DFT results

r²SCAN predicts that BaPt2Zn5 (#71) has an average atomic basin volume of barium from Bader analysis of 28.2 Å³, an average atomic basin volume of platinum from Bader analysis of 26.0 Å³ and an average atomic basin volume of zinc from Bader analysis of 17.4 Å³.

r²SCAN+rVV10 predicts that BaCaIr2Si2 (#99) has an average atomic basin volume of barium from Bader analysis of 32.9 Å³, an average atomic basin volume of calcium from Bader analysis of 18.5 Å³, an average atomic basin volume of iridium from Bader analysis of 22.4 Å³ and an average atomic basin volume of silicon from Bader analysis of 22.4 Å³.

r²SCAN gives Mg4Zn3In (P4/mmm) an average atomic basin volume of magnesium from Bader analysis of 6.7 Å³, an average atomic basin volume of zinc from Bader analysis of 29.1 Å³ and an average atomic basin volume of indium from Bader analysis of 36.2 Å³.

r²SCAN gives Ti3GaC (Pmmm) an average atomic basin volume of titanium from Bader analysis of 11.8 Å³, an average atomic basin volume of gallium from Bader analysis of 23.4 Å³ and an average atomic basin volume of carbon from Bader analysis of 13.1 Å³.

r²SCAN+U predicts that SrFeBP2O8(OH)2 (C2/c) has an average atomic basin volume of strontium from Bader analysis of 16.4 Å³, an average atomic basin volume of iron from Bader analysis of 7.5 Å³, an average atomic basin volume of hydrogen from Bader analysis of 1.5 Å³, an average atomic basin volume of boron from Bader analysis of 1.1 Å³, an average atomic basin volume of phosphorus from Bader analysis of 2.8 Å³ and an average atomic basin volume of oxygen from Bader analysis of 14.7 Å³.

r²SCAN gives La4Zn2Al (R-3m) an average atomic basin volume of lanthanum from Bader analysis of 28.8 Å³, an average atomic basin volume of zinc from Bader analysis of 29.2 Å³ and an average atomic basin volume of aluminum from Bader analysis of 28.6 Å³.

r²SCAN predicts that VCoB (#63) has an average atomic basin volume of vanadium from Bader analysis of 8.6 Å³, an average atomic basin volume of cobalt from Bader analysis of 12.2 Å³ and an average atomic basin volume of boron from Bader analysis of 8.2 Å³.

r²SCAN predicts that Na2LiAlF6 (P21/c) has an average atomic basin volume of sodium from Bader analysis of 7.9 Å³, an average atomic basin volume of lithium from Bader analysis of 2.9 Å³, an average atomic basin volume of aluminum from Bader analysis of 3.0 Å³ and an average atomic basin volume of fluorine from Bader analysis of 13.6 Å³.

r²SCAN predicts that SrPd2Sb (#62) has an average atomic basin volume of strontium from Bader analysis of 19.0 Å³, an average atomic basin volume of palladium from Bader analysis of 23.1 Å³ and an average atomic basin volume of antimony from Bader analysis of 24.9 Å³.

r²SCAN gives La3Mg3In8 (#71) an average atomic basin volume of lanthanum from Bader analysis of 26.3 Å³, an average atomic basin volume of magnesium from Bader analysis of 10.8 Å³ and an average atomic basin volume of indium from Bader analysis of 32.1 Å³.

r²SCAN gives PdAu8Sn2 (#71) an average atomic basin volume of palladium from Bader analysis of 15.6 Å³, an average atomic basin volume of gold from Bader analysis of 19.5 Å³ and an average atomic basin volume of tin from Bader analysis of 19.1 Å³.

r²SCAN gives Zn2Ti3O8 (#12) an average atomic basin volume of zinc from Bader analysis of 10.6 Å³, an average atomic basin volume of titanium from Bader analysis of 6.8 Å³ and an average atomic basin volume of oxygen from Bader analysis of 12.8 Å³.

r²SCAN gives HfZr2Ga (#123) an average atomic basin volume of hafnium from Bader analysis of 20.0 Å³, an average atomic basin volume of zirconium from Bader analysis of 18.5 Å³ and an average atomic basin volume of gallium from Bader analysis of 24.1 Å³.

r²SCAN gives MgNi2As (#63) an average atomic basin volume of magnesium from Bader analysis of 5.7 Å³, an average atomic basin volume of nickel from Bader analysis of 15.7 Å³ and an average atomic basin volume of arsenic from Bader analysis of 18.3 Å³.

r²SCAN predicts that Rb3P6N11 (#213) has an average atomic basin volume of rubidium from Bader analysis of 27.7 Å³, an average atomic basin volume of phosphorus from Bader analysis of 3.4 Å³ and an average atomic basin volume of nitrogen from Bader analysis of 17.0 Å³.

r²SCAN+rVV10 predicts that CuAsS (#166) has an average atomic basin volume of copper from Bader analysis of 11.9 Å³, an average atomic basin volume of arsenic from Bader analysis of 22.6 Å³ and an average atomic basin volume of sulfur from Bader analysis of 21.4 Å³.

r²SCAN gives ErRhSi (#62) an average atomic basin volume of erbium from Bader analysis of 14.9 Å³, an average atomic basin volume of rhodium from Bader analysis of 20.7 Å³ and an average atomic basin volume of silicon from Bader analysis of 16.8 Å³.

r²SCAN predicts that Y8NSe3S3 (R-3m) has an average atomic basin volume of yttrium from Bader analysis of 18.1 Å³, an average atomic basin volume of nitrogen from Bader analysis of 18.1 Å³, an average atomic basin volume of selenium from Bader analysis of 32.2 Å³ and an average atomic basin volume of sulfur from Bader analysis of 28.2 Å³.

r²SCAN gives YAuZnGa2 (#119) an average atomic basin volume of yttrium from Bader analysis of 16.7 Å³, an average atomic basin volume of gold from Bader analysis of 24.5 Å³, an average atomic basin volume of zinc from Bader analysis of 15.6 Å³ and an average atomic basin volume of gallium from Bader analysis of 18.3 Å³.

r²SCAN gives Sc5RhPt2 (#55) an average atomic basin volume of scandium from Bader analysis of 11.6 Å³, an average atomic basin volume of rhodium from Bader analysis of 32.5 Å³ and an average atomic basin volume of platinum from Bader analysis of 32.3 Å³.

r²SCAN predicts that Ti4TaGe3 (I4/mcm) has an average atomic basin volume of titanium from Bader analysis of 11.6 Å³, an average atomic basin volume of tantalum from Bader analysis of 17.1 Å³ and an average atomic basin volume of germanium from Bader analysis of 21.8 Å³.

r²SCAN+rVV10 gives K3AuS13 (P2/c) an average atomic basin volume of potassium from Bader analysis of 20.5 Å³, an average atomic basin volume of gold from Bader analysis of 23.5 Å³ and an average atomic basin volume of sulfur from Bader analysis of 26.4 Å³.

r²SCAN gives cubic Laves phase HfFe2 an average atomic basin volume of hafnium from Bader analysis of 14.4 Å³ and an average atomic basin volume of iron from Bader analysis of 14.5 Å³.

r²SCAN predicts that RaSrYNbO6 (#15) has an average atomic basin volume of radium from Bader analysis of 24.6 Å³, an average atomic basin volume of strontium from Bader analysis of 17.6 Å³, an average atomic basin volume of yttrium from Bader analysis of 12.0 Å³, an average atomic basin volume of niobium from Bader analysis of 8.8 Å³ and an average atomic basin volume of oxygen from Bader analysis of 14.3 Å³.

r²SCAN predicts that CeIrIn (#189) has an average atomic basin volume of cerium from Bader analysis of 19.9 Å³, an average atomic basin volume of iridium from Bader analysis of 25.9 Å³ and an average atomic basin volume of indium from Bader analysis of 19.8 Å³.

r²SCAN+rVV10 gives wurtzite CdTe an average atomic basin volume of cadmium from Bader analysis of 24.5 Å³ and an average atomic basin volume of tellurium from Bader analysis of 44.7 Å³.

r²SCAN+rVV10 predicts that C14H10N2O (#2) has an average atomic basin volume of carbon from Bader analysis of 10.4 Å³, an average atomic basin volume of hydrogen from Bader analysis of 5.9 Å³, an average atomic basin volume of oxygen from Bader analysis of 17.3 Å³ and an average atomic basin volume of nitrogen from Bader analysis of 15.1 Å³.

r²SCAN gives ordered ZnTe0.125Se0.875 (#216) an average atomic basin volume of zinc from Bader analysis of 15.0 Å³, an average atomic basin volume of tellurium from Bader analysis of 36.8 Å³ and an average atomic basin volume of selenium from Bader analysis of 31.2 Å³.

r²SCAN gives VMn2Co5 (I4/mmm) an average atomic basin volume of vanadium from Bader analysis of 9.6 Å³, an average atomic basin volume of manganese from Bader analysis of 11.2 Å³ and an average atomic basin volume of cobalt from Bader analysis of 12.5 Å³.

r²SCAN predicts that SrCa2GeO (P4/mmm) has an average atomic basin volume of strontium from Bader analysis of 18.8 Å³, an average atomic basin volume of calcium from Bader analysis of 14.8 Å³, an average atomic basin volume of germanium from Bader analysis of 48.5 Å³ and an average atomic basin volume of oxygen from Bader analysis of 15.5 Å³.

r²SCAN predicts that Au5Ge (#5) has an average atomic basin volume of gold from Bader analysis of 18.1 Å³ and an average atomic basin volume of germanium from Bader analysis of 15.0 Å³.

r²SCAN gives Ca2Rh3GaSi4 (P-4m2) an average atomic basin volume of calcium from Bader analysis of 12.8 Å³, an average atomic basin volume of rhodium from Bader analysis of 22.0 Å³, an average atomic basin volume of gallium from Bader analysis of 15.6 Å³ and an average atomic basin volume of silicon from Bader analysis of 15.5 Å³.